Compound & Space group & Functional & Enthalpy of mixing ΔH_mix from the Pm end members Rb3NaAu2Sb2 and Rb3NaAu2Bi2 [meV/atom] \\
\hline
Rb6Na2Au4Bi3Sb & #8 & HSE06 & 1.592 \\